Simulation summary

| Formula | Space group | Functional | Result |
|---|---|---|---|
| trigonal NaLi₂RhH₆ | No. 164 | r2SCAN | average Bader charge of Na 0.85 e; average Bader charge of Li 0.89 e; average Bader charge of Rh -0.07 e; average Bader charge of H -0.43 e |
| monoclinic TlLaGeS₄ | No. 11 | r2SCAN+rVV10 | average Bader charge of Tl 0.70 e; average Bader charge of La 1.95 e; average Bader charge of Ge 1.38 e; average Bader charge of S -1.01 e |
| UPd2Sn | Pnma | r2SCAN | average Bader charge of U 1.48 e; average Bader charge of Pd -0.69 e; average Bader charge of Sn -0.11 e |
| cubic YRu₂ | No. 227 | r2SCAN | average Bader charge of Y 1.62 e; average Bader charge of Ru -0.81 e |
| monoclinic Ba₃Zn₄Ga₂ | No. 12 | r2SCAN | average Bader charge of Ba 1.19 e; average Bader charge of Zn -0.49 e; average Bader charge of Ga -0.81 e |
| dhcp aluminum | - | r2SCAN | average Bader charge of Al 0.00 e |
| trigonal SrCaCdBr₆ | No. 163 | r2SCAN+rVV10 | average Bader charge of Sr 1.61 e; average Bader charge of Ca 1.57 e; average Bader charge of Cd 1.11 e; average Bader charge of Br -0.72 e |
| trigonal K₃Ac(BO₃)₂ | No. 164 | r2SCAN | average Bader charge of K 0.85 e; average Bader charge of Ac 2.32 e; average Bader charge of B 2.39 e; average Bader charge of O -1.61 e |
| orthorhombic Y₂OSe₂ | No. 62 | r2SCAN | average Bader charge of Y 2.07 e; average Bader charge of O -1.43 e; average Bader charge of Se -1.36 e |
| orthorhombic BaAs | No. 71 | r2SCAN+rVV10 | average Bader charge of Ba 1.30 e; average Bader charge of As -1.30 e |
| CrPd6Al | Cmmm | r2SCAN | average Bader charge of Cr 1.03 e; average Bader charge of Pd -0.48 e; average Bader charge of Al 1.86 e |
| hexagonal Y₂Co₁₂P₇ | No. 174 | r2SCAN | average Bader charge of Y 1.70 e; average Bader charge of Co 0.13 e; average Bader charge of P -0.71 e |
| trigonal Sc₃ZrGe₂C₂ | No. 156 | r2SCAN | average Bader charge of Sc 1.66 e; average Bader charge of Zr 1.74 e; average Bader charge of Ge -1.17 e; average Bader charge of C -2.19 e |
| triclinic Li₂(NH₃)₈Te₂ | No. 2 | r2SCAN+rVV10 | average Bader charge of Li 0.89 e; average Bader charge of N -1.22 e; average Bader charge of H 0.39 e; average Bader charge of Te -0.65 e |
| orthorhombic Ag₂AuZn₂ | No. 71 | r2SCAN | average Bader charge of Ag -0.05 e; average Bader charge of Au -0.61 e; average Bader charge of Zn 0.35 e |
| PbSbO2Cl | Cmcm | r2SCAN | average Bader charge of Pb 1.41 e; average Bader charge of Sb 1.92 e; average Bader charge of O -1.29 e; average Bader charge of Cl -0.76 e |
| monoclinic Li₃Ca₂TaO₆ | No. 12 | r2SCAN | average Bader charge of Li 0.90 e; average Bader charge of Ca 1.54 e; average Bader charge of Ta 2.93 e; average Bader charge of O -1.45 e |
| monoclinic Zr₂NiGe₂ | No. 12 | r2SCAN | average Bader charge of Zr 1.44 e; average Bader charge of Ni -0.71 e; average Bader charge of Ge -1.08 e |
| hexagonal YMgAg | No. 189 | r2SCAN | average Bader charge of Y 1.55 e; average Bader charge of Mg 1.22 e; average Bader charge of Ag -2.77 e |
| Mg4NiIn | C2/c | r2SCAN | average Bader charge of Mg 1.40 e; average Bader charge of Ni -2.95 e; average Bader charge of In -2.65 e |
| tetragonal LaAu₂GaGe | No. 129 | r2SCAN | average Bader charge of La 1.64 e; average Bader charge of Au -1.00 e; average Bader charge of Ga 0.37 e; average Bader charge of Ge 0.00 e |
| LaPd3Au2 | P6/mmm | r2SCAN | average Bader charge of La 1.79 e; average Bader charge of Pd -0.26 e; average Bader charge of Au -0.50 e |
| Hf3Nb2In3 | Immm | r2SCAN | average Bader charge of Hf 0.86 e; average Bader charge of Nb 0.06 e; average Bader charge of In -0.89 e |
| orthorhombic Ba₆MgZn₂ | No. 71 | r2SCAN | average Bader charge of Ba 0.79 e; average Bader charge of Mg -1.55 e; average Bader charge of Zn -1.39 e |
| orthorhombic Fe₅Al₃ | No. 65 | r2SCAN | average Bader charge of Fe -0.81 e; average Bader charge of Al 1.35 e |
| tetragonal HoAu₂Si₂ | No. 139 | r2SCAN | average Bader charge of Ho 1.70 e; average Bader charge of Au -0.96 e; average Bader charge of Si 0.11 e |
| monoclinic Sc₂V₄Co₃C₃ | No. 15 | r2SCAN | average Bader charge of Sc 1.62 e; average Bader charge of V 1.21 e; average Bader charge of Co -0.90 e; average Bader charge of C -1.79 e |
| tetragonal ZrTa₂Pd₉ | No. 139 | r2SCAN | average Bader charge of Zr 1.79 e; average Bader charge of Ta 1.60 e; average Bader charge of Pd -0.55 e |
| tetragonal Pd₁₂CuGa₃ | No. 123 | r2SCAN | average Bader charge of Pd -0.20 e; average Bader charge of Cu 0.32 e; average Bader charge of Ga 0.70 e |
| rhombohedral Li₅NCl₂ | No. 166 | r2SCAN | average Bader charge of Li 0.87 e; average Bader charge of N -2.49 e; average Bader charge of Cl -0.94 e |
| Ba4SrCa5 | P4/mmm | r2SCAN | average Bader charge of Ba 0.64 e; average Bader charge of Sr 0.87 e; average Bader charge of Ca -0.69 e |
| orthorhombic ScAuGe | No. 62 | r2SCAN | average Bader charge of Sc 1.59 e; average Bader charge of Au -0.94 e; average Bader charge of Ge -0.65 e |